First-principles data

Compound  Symmetry  Case  Functional  Remark  Result
wadsleyite (Mg2SiO4)  Imma  -  DFT (r2SCAN)  -  elastic stiffness constant C44 111 GPa; elastic stiffness constant C55 123 GPa; elastic stiffness constant C66 102 GPa
samarium manganese aluminum sulfide Sm3MnAlS7  P63  (11-20) slab, top layer Sm, then SmS2, from the bulk band edges  hybrid DFT (HSE06)  4f levels left out  surface ionisation energy 4.60 eV
cesium cadmium telluride Cs2Cd3Te4  Ibam  -  r2SCAN+rVV10  -  net spin moment 0.00 μB/atom
thallium aluminum oxide TlAlO2  Fd-3m  electron transport  r2SCAN with spin–orbit coupling  -  (S²σ/τ)_max at T = 300 K subject to abs(S) ≥ 100 μV/K 2.6 ×10¹⁰ W/(m K² s)
rubidium potassium molybdenum oxide Rb3KMo2O8  P-3m1  -  DFT (r2SCAN)  -  E_hull 7 meV/atom; cohesive energy Ec 4.92 eV per atom; D_calc 3.65 g/cc
AlPO4  I-4  at 300 K  DFT (r2SCAN)  -  volumetric specific heat at constant volume 1.62 MJ/(m³ K)
amorphous Si83Mg17 oxynitride with 67% N  -  -  r2SCAN+rVV10  a learned potential made the glass  material density 2.868 g/cc; elastic modulus 179.222 GPa; mean coordination of the cations 4.125; bond length (mean) 1.789 Å; ΔEf -1.644 eV per atom
Ca2YAu  P4mm  -  DFT (r2SCAN)  -  principal component of the electric field gradient at the yttrium site 2.37 ×10²¹ V/m²; Y quadrupolar asymmetry parameter ηQ 0.00
indium aluminum antimonide InAlSb2  I-42d  electron transport  r2SCAN with spin–orbit coupling  The undoped crystal's own electrons and holes change the coefficient by 10 μV/K or more up to 10¹⁸ per cm³ at 900 K, and the second set's often at heavier doping and lower temperature too. Those values hang on the gap, and on giving electrons and holes the same relaxation time. r2SCAN usually makes a gap too narrow. HSE06 gives these bands a gap of 1.15 eV  (S²σ/τ)_max at T = 300 K subject to abs(S) ≥ 100 μV/K 13 ×10¹⁰ W/(m K² s); (S²σ/τ)_max at T = 600 K subject to abs(S) ≥ 100 μV/K 52 ×10¹⁰ W/(m K² s)
Mn2CuAl3 intermetallic  Cmmm  -  DFT (r2SCAN)  -  Mn 3d electron count per atom (filled states) 5.9; centroid of the occupied Mn 3d PDOS (EF = 0) -2.47 eV; Cu 3d electron count per atom (filled states) 9.7; centroid of the occupied Cu 3d PDOS (EF = 0) -3.78 eV; Al 3p electron count per atom (filled states) 2.5; centroid of the occupied Al 3p PDOS (EF = 0) -3.97 eV
PrAgAsP  P21/m  -  r2SCAN+rVV10  -  shear modulus of elasticity 46 GPa; Young's modulus E 115 GPa
Hf2Co2Ir intermetallic  P4/mbm  -  DFT (r2SCAN)  -  T_MFA 485 K; Curie-Weiss temperature θCW 474 K